Formula  System  Method  net spin moment at charge 0 [μB]  net spin moment at charge -1 [μB]  net spin moment at charge -3 [μB]
m-zirconium oxide  Al incorporated on the Zr sublattice paired with Ge incorporated on the Zr sublattice  hybrid DFT (HSE06)  1  0  0